Computed values

* trigonal MgZn2O3 (P3m1), under 5 GPa pressure: DFT (r2SCAN) ΔV/V -3.195 %